Computed values

* Cmcm BaCu4S3(010) on Fd-3m Si(111): r2SCAN+rVV10 closest atomic contact across the interface 3.29 Å
* Pm-3m TbHg(110) on F-43m YNiBi(110): r2SCAN+rVV10 closest atomic contact across the interface 2.73 Å, interface dipole potential 0.16 eV
* Pm-3m Ni3Si(100) on I-42m Cu2WS4(001): r2SCAN+rVV10 closest atomic contact across the interface 2.09 Å, interface dipole potential 0.12 eV
* cubic Li(110) grown on cubic Ca₃BiN(110): r2SCAN+rVV10 closest atomic contact across the interface 1.99 Å, interface dipole potential 1.82 eV
* orthorhombic LaRh(010) grown on tetragonal MgGeP₂(110): r2SCAN+rVV10 closest atomic contact across the interface 2.33 Å, interface dipole potential -1.68 eV
* W(100) (Im3̄m) grown on tetragonal KAlF₄(001): r2SCAN+rVV10 closest atomic contact across the interface 3.31 Å, interface dipole potential 1.03 eV
* cubic SmRh(110) grown on cubic Ca₃BiN(110): r2SCAN+rVV10 closest atomic contact across the interface 2.94 Å
* Pm-3m ErMg(100) on Aea2 Si2CN4(100): r2SCAN+rVV10 closest atomic contact across the interface 2.19 Å, interface dipole potential -1.06 eV
* cubic CoSi(100) grown on orthorhombic LiC(112): r2SCAN+rVV10 closest atomic contact across the interface 1.81 Å, interface dipole potential 0.768 eV
* hexagonal MnAs(101̄0) grown on tetragonal Si₃Ge(112) [diamond structure (110)]: r2SCAN+rVV10 closest atomic contact across the interface 2.35 Å, interface dipole potential 0.09 eV
* cubic YPd₃(100) grown on hexagonal PrBr₃(101̄1): r2SCAN+rVV10 closest atomic contact across the interface 2.58 Å, interface dipole potential -0.22 eV
* cubic SrTl(100) grown on rhombohedral CuInO₂(011̄2): r2SCAN+rVV10 closest atomic contact across the interface 2.40 Å, interface dipole potential -1.24 eV
* Fm-3m Al(111) on P42/mnm TiO2(100): r2SCAN+rVV10 closest atomic contact across the interface 1.80 Å, interface dipole potential -1.37 eV
* hexagonal AlB₂(0001) grown on tetragonal Si₃Ge(112) [diamond structure (110)]: r2SCAN+rVV10 closest atomic contact across the interface 2.03 Å, interface dipole potential 1.23 eV
* TaN(101̄0) (P6̄m2) grown on cubic AlP(110): r2SCAN+rVV10 closest atomic contact across the interface 1.78 Å, interface dipole potential 0.806 eV
* orthorhombic PtSi(011) grown on trigonal La₂O₃(011̄1): r2SCAN+rVV10 closest atomic contact across the interface 1.66 Å, interface dipole potential 2.37 eV